DFT results

| Crystal | Space group | Case | Functional | Remark | Result |
|---|---|---|---|---|---|
| Ta<sub>6</sub>CoC<sub>3</sub>S<sub>6</sub> | C2/m | - | SOGGA | - | density of states within about 0.4 eV of the Fermi level 0.337 states/eV per atom; spin polarisation near the Fermi level -12.69 %; largest spin moment on one atom 1.497 μB |
| Mn<sub>4</sub>Fe<sub>2</sub>Pd<sub>2</sub>Co<sub>3</sub>Ni | I4mm | - | PBEsol | - | density of states within about 0.4 eV of the Fermi level 0.852 states/eV per atom; spin polarisation near the Fermi level 0.26 %; largest spin moment on one atom 3.512 μB; energy of mixing from Mn2FePdNi2 and Mn2FePdCo2 in the P4mm structure -3.381 meV/atom |
| LaScAl<sub>2</sub> | P4/mmm | Zn-for-Al substitution, 5% Zn doping | MS-PBEl | - | density of states within about 0.4 eV of the Fermi level 0.571 states/eV per atom |
| Au<sub>2</sub>Cu<sub>2</sub>SnSb | I4mm | - | SCAN+rVV10 | - | density of states within about 0.4 eV of the Fermi level 0.318 states/eV per atom |
| NbW3 | Pm-3n | - | revTPSS | - | density of states within about 0.4 eV of the Fermi level 0.695 states/eV per atom; energy of mixing from W and Nb in the Pm-3n structure 93.91 meV/atom |
| ordered ZrTiSi<sub>0.5</sub>Ge<sub>0.5</sub> | Imma | - | vdW-DF-cx | - | density of states within about 0.4 eV of the Fermi level 0.847 states/eV per atom |
| NiAuSn<sub>6</sub> | C2/m | Pb-for-Sn substitution (site 3 of 4), 1 out of 24 | PBEsol | doubtful | density of states within about 0.4 eV of the Fermi level 0.462 states/eV per atom |
| FeZn3O4 | Amm2 | spins parallel | r2SCAN | - | density of states within about 0.4 eV of the Fermi level 0.165 states/eV per atom; spin polarisation near the Fermi level -83.39 %; largest spin moment on one atom 3.650 μB |
| CrPSiO | Pmc2<sub>1</sub> | ↑↑↓↓ spin order | r2SCAN | - | density of states within about 0.4 eV of the Fermi level 0.270 states/eV per atom; largest spin moment on one atom 3.565 μB; energy relative to the parallel start -119.9 meV per Cr atom |
| In5Al3N4Sb4 | R3m | - | HSE03 | - | density of states within about 0.4 eV of the Fermi level 0.281 states/eV per atom |
| Ti<sub>2</sub>TaMoS<sub>8</sub> | Imm2 | - | rev-vdW-DF2 | doubtful: the average over energy may be far from the value at the Fermi level itself, and can even change the other way | density of states within about 0.4 eV of the Fermi level 0.457 states/eV per atom |
| Hf<sub>3</sub>Pd<sub>4</sub>Ge<sub>2</sub>Si<sub>2</sub> | C2/m | - | OFR2 | - | density of states within about 0.4 eV of the Fermi level 0.322 states/eV per atom |
| Sc<sub>3</sub>Cu<sub>2</sub> | P-3m1 | - | WC | - | density of states within about 0.4 eV of the Fermi level 1.126 states/eV per atom |
| Hf2RuRh | Fm-3m | Fe substituting for Rh, 1 in 8 | PBEsol | - | density of states within about 0.4 eV of the Fermi level 0.707 states/eV per atom; spin polarisation near the Fermi level 3.59 %; net spin moment of the cell 0.985 μB; largest spin moment on one atom 0.921 μB |
| Y8As3Te4Se | R-3m | neutral Te vacancy (site 2 of 2), 32-atom cell | r2SCAN | - | density of states within about 0.4 eV of the Fermi level 0.398 states/eV per atom |
| CaZn3Ga | I4mm | Sn substituting for Ga, 1 in 5 | HSE06 | - | density of states within about 0.4 eV of the Fermi level 0.332 states/eV per atom |
| Ba<sub>3</sub>Ti<sub>4</sub>O<sub>9</sub> | R-3m | - | PBEsol | - | density of states within about 0.4 eV of the Fermi level 0.497 states/eV per atom; spin polarisation near the Fermi level 6.66 %; largest spin moment on one atom 0.286 μB |
| Nb2NiAl3 | P63/mmc | -1.2% biaxial strain in the (10-10) plane | AM05 | - | density of states within about 0.4 eV of the Fermi level 0.481 states/eV per atom |
| ScRhIn5 | P4/mmm | Y substituting for Sc, 1 in 4 | PBEsol | - | density of states within about 0.4 eV of the Fermi level 0.347 states/eV per atom |
| NaBaTa2O6 | C2/m | N substituting for O (site 2 of 2), 1 in 18 | HSE12s | - | density of states within about 0.4 eV of the Fermi level 0.137 states/eV per atom |
| Ba<sub>3</sub>Pt<sub>3</sub>Ga | P-1 | La-for-Ba substitution (next to 2 Ga and 6 Pt), 1 out of 12 | HSE06 | - | density of states within about 0.4 eV of the Fermi level 0.391 states/eV per atom |
| Sc<sub>10</sub>TaGe<sub>5</sub> | Amm2 | intermediate pair configuration | mBEEF | - | density of states within about 0.4 eV of the Fermi level 0.757 states/eV per atom |
| FeCo<sub>6</sub>Al<sub>5</sub> | C2/m | - | PBEsol | - | density of states within about 0.4 eV of the Fermi level 0.503 states/eV per atom; spin polarisation near the Fermi level 14.75 %; largest spin moment on one atom 2.746 μB |
| Mn3In2Al | P2/m | - | PBEsol | - | density of states within about 0.4 eV of the Fermi level 0.635 states/eV per atom; spin polarisation near the Fermi level -34.94 %; largest spin moment on one atom 2.657 μB |
| Pt<sub>4</sub>NiHg | P4/mmm | - | PBEsol | - | density of states within about 0.4 eV of the Fermi level 1.051 states/eV per atom; spin polarisation near the Fermi level -16.11 %; highest zone-centre vibration of the computed cell 242.8 cm⁻¹; largest spin moment on one atom 0.758 μB |
| disodium hexafluoroiridate | P-31m | neutral Ir interstitial, 27-atom simulation cell | PBEsol | - | density of states within about 0.4 eV of the Fermi level 0.052 states/eV per atom; net spin moment of the cell 0.000 μB; largest spin moment on one atom 0.000 μB |
| Ni<sub>3</sub>CuAl<sub>6</sub> | P3m1 | Ga-for-Al substitution (site 1 of 6), 16.7% Ga doping | r2SCAN+rVV10 | - | density of states within about 0.4 eV of the Fermi level 0.212 states/eV per atom |
| Mg<sub>6</sub>ZnAl | P3m1 | neutral Mg-on-Zn antisite, 72-atom simulation cell | optB88-vdW | - | density of states within about 0.4 eV of the Fermi level 0.403 states/eV per atom |
| HfWZn<sub>4</sub> | F-43m | neutral Zn-on-W antisite, 24-atom simulation cell | WC | - | density of states within about 0.4 eV of the Fermi level 0.449 states/eV per atom |
| Nb5Te4 | I4/m | - | HSE06 | - | density of states within about 0.4 eV of the Fermi level 0.443 states/eV per atom |
| Ca<sub>3</sub>Mg<sub>4</sub>Ge<sub>4</sub> | C2/m | neutral Ca-site vacancy (13-fold site), 33-atom simulation cell | LDA | - | density of states within about 0.4 eV of the Fermi level 0.223 states/eV per atom |
| Ti<sub>4</sub>AuAsN<sub>2</sub> | P-6m2 | - | PBEsol | - | density of states within about 0.4 eV of the Fermi level 0.520 states/eV per atom |